[DFT-HSE06] trigonal Na2K3RbAs2 (P3m1, trigonal), under uniaxial strain of -1% in the [11-20] direction (remark: without LO-TO splitting): highest Γ-point phonon frequency = 164 1/cm